Simulation summary

DFT-r2SCAN gives CuVF6 (space group P-1) a highest phonon frequency of 767 cm-1, a highest longitudinal phonon frequency at gamma of 767 cm-1, a mean phonon frequency of 302 cm-1, a Debye temperature of the mean phonon frequency of 580 K, a widest phonon gap of 13 cm-1 and a zero point energy of 56.2 meV/atom.
DFT-r2SCAN predicts that MgGa2GeO6 (space group C2/c) has a highest phonon frequency of 869 cm-1, a highest longitudinal phonon frequency at gamma of 869 cm-1, a mean phonon frequency of 391 cm-1, a Debye temperature of the mean phonon frequency of 750 K, a widest phonon gap of 98 cm-1 and a zero point energy of 72.7 meV/atom.
DFT-r2SCAN predicts that Ag5AuF4 (space group Cm) has a highest phonon frequency of 347 cm-1, a highest longitudinal phonon frequency at gamma of 343 cm-1, a mean phonon frequency of 155 cm-1, a Debye temperature of the mean phonon frequency of 296 K, a widest phonon gap of 0 cm-1 and a zero point energy of 28.7 meV/atom.
DFT-r2SCAN predicts that Ge2P2S6 (space group P21/c) has a highest phonon frequency of 588 cm-1, a highest longitudinal phonon frequency at gamma of 588 cm-1, a mean phonon frequency of 245 cm-1, a Debye temperature of the mean phonon frequency of 470 K, a widest phonon gap of 94 cm-1 and a zero point energy of 45.6 meV/atom.
DFT-r2SCAN predicts that Ba6Mg11F34 (space group P-1) has a highest phonon frequency of 585 cm-1, a highest longitudinal phonon frequency at gamma of 585 cm-1, a mean phonon frequency of 277 cm-1, a Debye temperature of the mean phonon frequency of 532 K, a widest phonon gap of 0 cm-1 and a zero point energy of 51.6 meV/atom.
r2SCAN+U gives II-Ni4Nb2O9 a highest phonon frequency of 865 cm-1, a highest longitudinal phonon frequency at gamma of 865 cm-1, a mean phonon frequency of 360 cm-1, a Debye temperature of the mean phonon frequency of 691 K, a widest phonon gap of 19 cm-1 and a zero point energy of 67.0 meV/atom.
r2SCAN+rVV10 predicts that CsFeS2 (space group Immm) has a highest phonon frequency of 401 cm-1, a highest longitudinal phonon frequency at gamma of 398 cm-1, a mean phonon frequency of 180 cm-1, a Debye temperature of the mean phonon frequency of 345 K, a widest phonon gap of 47 cm-1 and a zero point energy of 33.5 meV/atom.
DFT-r2SCAN predicts that HfNiSi (space group Pnma) (remark: may be too low, without LO-TO splitting) has a highest phonon frequency of 419 cm-1.
DFT-r2SCAN gives YBi2O4I (space group P4/mmm) a highest phonon frequency of 564 cm-1, a mean phonon frequency of 248 cm-1, a Debye temperature of the mean phonon frequency of 477 K, a widest phonon gap of 0 cm-1, a zero point energy of 46.2 meV/atom and an isochoric specific heat at 298 K of 0.246 J/(g K).
r2SCAN+rVV10 gives LiUO2(AsO4)·4H2O (space group P4/n) a highest phonon frequency of 3541 cm-1, a mean phonon frequency of 881 cm-1, a Debye temperature of the mean phonon frequency of 1691 K, a widest phonon gap of 1668 cm-1, a zero point energy of 163.9 meV/atom and an isochoric specific heat at 298 K of 0.616 J/(g K).
r2SCAN+rVV10 gives BaSr2S3 (space group Immm) a highest phonon frequency of 284 cm-1, a highest longitudinal phonon frequency at gamma of 284 cm-1, a mean phonon frequency of 151 cm-1, a Debye temperature of the mean phonon frequency of 290 K, a widest phonon gap of 0 cm-1 and a zero point energy of 28.2 meV/atom.
r2SCAN+rVV10 predicts that tetrabromophosphonium tribromide (space group Pnma) has a highest phonon frequency of 485 cm-1, a highest longitudinal phonon frequency at gamma of 483 cm-1, a mean phonon frequency of 138 cm-1, a Debye temperature of the mean phonon frequency of 265 K, a widest phonon gap of 214 cm-1 and a zero point energy of 25.7 meV/atom.
DFT-r2SCAN predicts that BaSrZn2F8 (space group I-4) has a highest phonon frequency of 502 cm-1, a highest longitudinal phonon frequency at gamma of 502 cm-1, a mean phonon frequency of 221 cm-1, a Debye temperature of the mean phonon frequency of 425 K, a widest phonon gap of 77 cm-1 and a zero point energy of 41.2 meV/atom.
r2SCAN+rVV10 predicts that CuSb6O8(SO4)2 (space group P-1) has a highest phonon frequency of 1208 cm-1, a highest longitudinal phonon frequency at gamma of 1201 cm-1, a mean phonon frequency of 390 cm-1, a Debye temperature of the mean phonon frequency of 748 K, a widest phonon gap of 214 cm-1 and a zero point energy of 72.5 meV/atom.
DFT-r2SCAN gives apatite-type Sr5(AsO4)3F a highest phonon frequency of 877 cm-1, a highest longitudinal phonon frequency at gamma of 877 cm-1, a mean phonon frequency of 337 cm-1, a Debye temperature of the mean phonon frequency of 646 K, a widest phonon gap of 347 cm-1 and a zero point energy of 62.7 meV/atom.
DFT-r2SCAN predicts that PrHo3S6 (space group P21/m) has a highest phonon frequency of 351 cm-1, a highest longitudinal phonon frequency at gamma of 351 cm-1, a mean phonon frequency of 184 cm-1, a Debye temperature of the mean phonon frequency of 354 K, a widest phonon gap of 8 cm-1 and a zero point energy of 34.3 meV/atom.
DFT-r2SCAN gives Sc6Sn2O (space group P-3m1) a highest phonon frequency of 384 cm-1, a mean phonon frequency of 189 cm-1, a Debye temperature of the mean phonon frequency of 363 K, a widest phonon gap of 44 cm-1, a zero point energy of 35.2 meV/atom and an isochoric specific heat at 298 K of 0.397 J/(g K).
r2SCAN+rVV10 predicts that 3R-molybdenum sulfoselenide has a highest phonon frequency of 442 cm-1, a mean phonon frequency of 249 cm-1, a Debye temperature of the mean phonon frequency of 477 K, a widest phonon gap of 41 cm-1, a zero point energy of 46.2 meV/atom and an isochoric specific heat at 298 K of 0.317 J/(g K).
r2SCAN+rVV10 predicts that AgCuIn2Te2Se2 (space group C2) (remark: may be too low, without LO-TO splitting) has a highest phonon frequency of 206 cm-1.
r2SCAN+U predicts that Sr2FeTaO6 (space group P21/c) has a highest phonon frequency of 838 cm-1, a mean phonon frequency of 311 cm-1, a Debye temperature of the mean phonon frequency of 597 K, a widest phonon gap of 108 cm-1, a zero point energy of 57.9 meV/atom and an isochoric specific heat at 298 K of 0.397 J/(g K).
DFT-r2SCAN predicts that Cu2ZnSiSe2S2 (space group C2) has a highest phonon frequency of 501 cm-1, a highest longitudinal phonon frequency at gamma of 501 cm-1, a mean phonon frequency of 205 cm-1, a Debye temperature of the mean phonon frequency of 393 K, a widest phonon gap of 87 cm-1 and a zero point energy of 38.1 meV/atom.
r2SCAN+rVV10 gives SrCaZnSbP (space group Cmc21) a highest phonon frequency of 341 cm-1, a highest longitudinal phonon frequency at gamma of 341 cm-1, a mean phonon frequency of 149 cm-1, a Debye temperature of the mean phonon frequency of 285 K, a widest phonon gap of 40 cm-1 and a zero point energy of 27.6 meV/atom.
DFT-r2SCAN gives LaZr2F11 (space group Ibam) a highest phonon frequency of 644 cm-1, a highest longitudinal phonon frequency at gamma of 643 cm-1, a mean phonon frequency of 266 cm-1, a Debye temperature of the mean phonon frequency of 511 K, a widest phonon gap of 74 cm-1 and a zero point energy of 49.5 meV/atom.
DFT-r2SCAN predicts that strontium copper borate (space group I-42m) has a highest phonon frequency of 1424 cm-1, a highest longitudinal phonon frequency at gamma of 1400 cm-1, a mean phonon frequency of 480 cm-1, a Debye temperature of the mean phonon frequency of 921 K, a widest phonon gap of 245 cm-1 and a zero point energy of 89.3 meV/atom.